formula  symmetry  system  theory  remark  result
RhCo2Ni  #139  (100) surface, 5.4 Å thick film  PBEsol+DMFT  -  Sommerfeld coefficient 111.84 mJ/(mol K²)
YNbSn  #129  -  r2SCAN meta-GGA  -  E above hull 49 meV/atom; cohesive energy per atom 5.15 eV atom⁻¹; electronic density of states at the Fermi level N(EF) 0.40 per eV per atom; band value of the electronic specific heat coefficient 2.85 mJ/(mol K²); theoretical density 6.93 g/cm³; formation energy with SOC -0.549 eV atom⁻¹
Sn5GeSb4  I4/mmm  -  r2SCAN+rVV10  -  E above hull 70 meV/atom; cohesive energy per atom 3.20 eV atom⁻¹; electronic density of states at the Fermi level N(EF) 0.44 per eV per atom; band value of the electronic specific heat coefficient 10.4 mJ/(mol K²); theoretical density 6.97 g/cm³; formation energy with SOC 0.061 eV atom⁻¹
La3Co3Bi  P63/m  -  PBEsol+DMFT  -  Sommerfeld coefficient 54.264 mJ/(mol K²)
Dy3Au3Sb4  #220  -  r2SCAN meta-GGA  -  heat capacity Cv at 50 K 132 J/(mol K); heat capacity Cv at 100 K 206 J/(mol K); heat capacity Cv at 200 K 237 J/(mol K); heat capacity Cv at 298 K 244 J/(mol K); heat capacity Cv at 600 K 248 J/(mol K); heat capacity Cv at 1000 K 249 J/(mol K)
FrAuTl2  Cmcm  -  r2SCAN meta-GGA  -  E above hull 2 meV/atom; electronic density of states at the Fermi level N(EF) 0.67 per eV per atom; band value of the electronic specific heat coefficient 6.28 mJ/(mol K²); theoretical density 9.67 g/cm³; formation energy with SOC -0.178 eV atom⁻¹
LaCo2As2  #139  -  PBEsol+DMFT  -  Sommerfeld coefficient 48.915 mJ/(mol K²)
Sr2CoIr  #160  -  r2SCAN+rVV10  -  E above hull 47 meV/atom; cohesive energy per atom 4.24 eV atom⁻¹; electronic density of states at the Fermi level N(EF) 0.60 per eV per atom; band value of the electronic specific heat coefficient 5.64 mJ/(mol K²); theoretical density 5.88 g/cm³; formation energy with SOC -0.109 eV atom⁻¹
BaLaNi2P2  #164  -  r2SCAN meta-GGA  -  E above hull 62 meV/atom; cohesive energy per atom 4.76 eV atom⁻¹; electronic density of states at the Fermi level N(EF) 0.35 per eV per atom; band value of the electronic specific heat coefficient 4.98 mJ/(mol K²); theoretical density 6.12 g/cm³
La3NiInS7  #173  -  r2SCAN meta-GGA  -  heat capacity Cv at 50 K 85 J/(mol K); heat capacity Cv at 100 K 180 J/(mol K); heat capacity Cv at 200 K 256 J/(mol K); heat capacity Cv at 298 K 278 J/(mol K); heat capacity Cv at 600 K 294 J/(mol K); heat capacity Cv at 1000 K 298 J/(mol K)
vaterite-type gadolinium borate (GdBO3)  #15  -  r2SCAN meta-GGA  -  vib. entropy (50 K) 4.5 J/(mol K); vib. entropy (100 K) 18.0 J/(mol K); vib. entropy (200 K) 48.5 J/(mol K); vib. entropy (298 K) 76.5 J/(mol K); vib. entropy (600 K) 142.5 J/(mol K); vib. entropy (1000 K) 200.5 J/(mol K)
SmRh2Sn4  #62  -  r2SCAN meta-GGA  4f levels left out  E above hull 0.0 meV/atom; electronic density of states at the Fermi level N(EF) 0.28 per eV per atom; band value of the electronic specific heat coefficient 4.69 mJ/(mol K²); theoretical density 9.32 g/cm³; formation energy with SOC -0.648 eV atom⁻¹